compound & symmetry & functional & net spin moment [Bohr magnetons per atom] \\
\hline
triclinic Cu4Ni7Zn & P-1, #2 & r²SCAN & 0.3 \\
Sr7Bi2F10 & I4/mmm & r²SCAN & 0.0 \\